Computed values

When tetragonal LaW2Ge2C (P4/mmm, tetragonal) is calculated with DFT-r2SCAN, the colour CIELAB (L*) is 77, the colour CIELAB (a*) is -5, the colour CIELAB (b*) is 10 and the colour CIELAB (C*) is 11.
When monoclinic LaGa3 (C2/m, monoclinic) is calculated with DFT-r2SCAN, the elastic constant (C11) is 161 GPa, the elastic constant (C12) is 33.1 GPa, the elastic constant (C13) is 31.1 GPa, the elastic constant (C22) is 127 GPa, the elastic constant (C23) is 52.7 GPa and the elastic constant (C33) is 143 GPa.
When Ba3CaRhO6 (R-3c) is calculated with DFT-r2SCAN, the hole mass (in the ab plane) is 5.8 m_e and the hole mass (along c) is 3.0 m_e.
We ran DFT-HSE06 on monoclinic Li4In6Se11 (C2, monoclinic) and found that its theoretical least direct gap is 2.06 eV.
We ran DFT-r2SCAN on Mg2HfZrN4 (P2/m) (at 600 K) and found that its lattice thermal conductivity within one 100 nm grain (a) is 3.1 W/(m K), its lattice thermal conductivity within one 100 nm grain (b) is 5.4 W/(m K) and its lattice thermal conductivity within one 100 nm grain (c) is 4.6 W/(m K).
When Sr3ErRhO6 (R-3c) (at 600 K) is calculated with DFT-r2SCAN, the frequency below which heat is carried in 100 nm grains (50%) is 76 cm-1 and the frequency below which heat is carried in 100 nm grains (90%) is 202 cm-1.
We ran DFT-r2SCAN on orthorhombic Cu2SiS3 (Cmc2_1, orthorhombic) and found that its largest shear thickness coupling k2 is 0.1 %, its largest clamped film e31f is 0.12 C/m² and its largest harvesting figure is 0.2 GPa.
When hexagonal WPt5 (P-62m, hexagonal) is calculated with DFT-r2SCAN, the reflectance (450 nm) is 61 %, the reflectance (550 nm) is 63 %, the reflectance (633 nm) is 62 % and the reflectance (650 nm) is 62 %.
When CaSnSe2 (I41/amd) is calculated with r2SCANh, the theoretical band gap is 1.08 eV.
We ran DFT-r2SCAN on monoclinic LiAcNpO5 (C2/c, monoclinic) and found that its energy above hull is 0.0 meV/atom, its cohesive energy is 6.13 eV/atom, its density is 7.56 g/cm³ and its formation energy with spin-orbit coupling is -3.207 eV/atom.
When p-type carriers in defect chalcopyrite ZnGa2Se4 (I-4, tetragonal) is calculated with r2SCAN + spin-orbit coupling, the highest power factor over relaxation time (with a coefficient of at least 100 microvolt per K, 300 K) is 9.2 ×10¹⁰ W/(m K² s).
When monoclinic K2PbVCl8 (P2/m, monoclinic) is calculated with r2SCAN+U+rVV10, the volume is 29.4 Å³/atom.
When orthorhombic Ba2GdInTe5 (Cmc2_1, orthorhombic) is calculated with PBE+D3, the spin moment of Gd is 6.91 μB.
When K3LiSe2 (Ibam) is calculated with DFT-HSE06, the theoretical least direct gap is 2.97 eV and the theoretical band gap with spin-orbit coupling is 2.89 eV.
We ran DFT-r2SCAN on tetragonal Li2BeGeSe4 (I-4, tetragonal) and found that its energy above hull is 0.0 meV/atom, its cohesive energy is 3.55 eV/atom and its density is 3.95 g/cm³.
When farringtonite-type MgCo2(PO4)2 (at T = 300 K) is calculated with r2SCAN+U, the median free path (heat carriers) is 22 nm, the median speed (heat carriers) is 2.9 km/s and the median lifetime (heat carriers) is 7.1 ps.
When trigonal In3TeIS (P3m1, trigonal) (constrained to the In3TeSeS lattice) is calculated with rev-vdW-DF2, the theoretical band gap is 0.00 eV.
When C9H14Cl3HgN (Ama2) is calculated with r2SCAN+rVV10, the electron density of states mass is 1.6 m_e, the effective density of conduction states at 300 K is 5.2e+19 per cm³, the distance to the next conduction band is 0.30 eV, the hole mass is 2.9 m_e, the hole density of states mass is 3.9 m_e and the effective density of valence states at 300 K is 2e+20 per cm³.
We ran DFT-r2SCAN on a dilute Ir solute in PrPdZn (P-62m) (remark: it replaces Pd) and found that its heat of solution at saturation is -0.14 eV and its change of volume is -2.0 Å³ per solute atom.
We ran DFT-PBEsol on CsCl2 (I4/mmm) (-1.5% uniaxial strain along [100], other dimensions held) and found that its theoretical smallest direct gap is 2.501 eV.
When tetragonal Sr2ZnO2ClBr (I4mm, tetragonal) is calculated with DFT (LDA), the mean electronic relative permittivity is 3.984, the long-wavelength refractive index (mean over directions) is 1.996 and the birefringence (extraordinary less ordinary index) is -0.003.
We ran r2SCAN+U+rVV10 on rhombohedral CuCoVO4 (R3, rhombohedral) and found that its theoretical band gap is 1.90 eV.
We ran OFR2 on Au12Zn3Cu (Im-3m) (+2.4% biaxial strain in the (001) plane) (remark: doubtful: the k-mesh, or the interpolation on it, may be too coarse) and found that its density of states within about 0.4 eV of the Fermi level is 0.322 states/eV per atom.
When orthorhombic TlSrVO4 (P2_12_12_1, orthorhombic) is calculated with DFT-r2SCAN, the bulk modulus is 65 GPa.
We ran r2SCAN+rVV10 on rhombohedral CsNaHg2Br6 (R-3, rhombohedral) and found that its volume is 37.8 Å³/atom.
We ran DFT-r2SCAN on hexagonal Nd4FeOS6 (P6_3mc, hexagonal) (remark: 4f levels left out; 4f moments left out) and found that its gap slope with pressure is -30.4 meV/GPa, its theoretical gap slope with log volume is 2.44 eV, its theoretical least direct gap slope with log volume is 1.92 eV, its log moment slope with log volume is -0.03 and its hydrostatic bulk modulus is 80.2 GPa.
We ran DFT-r2SCAN on Y2MnAuC (P4/mmm) and found that its mean Bader charge (Y) is 1.76 e, its mean Bader charge (Mn) is 0.44 e, its mean Bader charge (Au) is -1.91 e and its mean Bader charge (C) is -2.04 e.
When rhombohedral Li8ZrO6 (R-3, rhombohedral) is calculated with DFT-r2SCAN, the electron mass (in the ab plane) is 2.3 m_e and the electron mass (along c) is 11 m_e.
We ran r2SCAN + spin-orbit coupling on monoclinic Hf2TiNi2Pd2As4 (Pm, monoclinic) (remark: The undoped crystal's own electrons and holes change the coefficient by 10 μV/K or more up to 10²⁰ per cm³ at 300 K, up to 10²¹ at 600 K and up to 10²¹ at 900 K, and the second set's often at heavier doping and lower temperature too. Those values, of which some even have their sign reversed, hang on the overlap, and on giving electrons and holes the same relaxation time. r2SCAN can close a real gap. HSE06 gives these bands no gap) and found that its undoped Seebeck coefficient with scattering by density of states (300 K) is -5 μV/K, its undoped Seebeck coefficient with scattering by density of states (600 K) is 7 μV/K and its undoped Seebeck coefficient with scattering by density of states (900 K) is 19 μV/K.
When rhombohedral Zr2Al4C5 (R-3m, rhombohedral) is calculated with DFT-r2SCAN, the colour CIELAB (L*) is 66, the colour CIELAB (a*) is 9, the colour CIELAB (b*) is 18 and the colour CIELAB (C*) is 21.
We ran r2SCAN+U on triclinic Cs3Mn3V4O16 (P-1, triclinic) and found that its elastic constant (C45) is -2.9 GPa, its elastic constant (C46) is 3.5 GPa and its elastic constant (C56) is 1.6 GPa.
When monoclinic Sr2PdTeO6 (C2/m, monoclinic) is calculated with MACE-MPA-0 (machine-learned potential), the shear modulus (Hill average) is 39.57 GPa, the Young's modulus (Hill average) is 104.4 GPa and the Poisson's ratio (Hill average) is 0.319.